Simulation summary

K2MgMoO2(AsO4)2 [P1]; DFT-r2SCAN; magnetization M 0.00 Bohr magnetons per atom